DFT results

Formula	Symmetry	Case	Theory	ΔBE [eV]	Initial-state contribution to the core-level shift [eV]	Final-state contribution to the core-level shift [eV]
Sr₂TmNbO₆	Imm2, no. 44	Tm 3d core level, reference: thulium, in space group 194	r²SCAN	-1.69	-4.38	2.70